Computed values

Zn2CuTeO6 (P21/c, #14) by r2SCAN+U -> calculated direct band gap 2.15 eV, calculated SOC-corrected band gap 2.09 eV
Ag2CsF7 (C2/c, #15) by HSE06 -> calculated direct band gap 3.09 eV, calculated SOC-corrected band gap 3.03 eV
Pu3AgRb2O12 (R-3m, #166) by r2SCAN+U -> calculated direct band gap 1.24 eV, calculated SOC-corrected band gap 0.72 eV
CaTi4N6 (Cmcm) by HSE06 -> calculated direct band gap 1.46 eV, calculated SOC-corrected band gap 1.09 eV
PdSrTeO6 (P312, #149) by HSE06 -> calculated direct band gap 3.47 eV, calculated SOC-corrected band gap 3.38 eV
Li8P2Se (Immm, #71) by HSE06 -> calculated direct band gap 2.18 eV, calculated SOC-corrected band gap 2.18 eV
SnNpCs2Te4 (P2/m, #10) by r2SCAN+rVV10 -> calculated direct band gap 0.48 eV, calculated SOC-corrected band gap 0.25 eV
CrKP2Se3S4 (C2, #5) by HSE06 -> calculated direct band gap 2.72 eV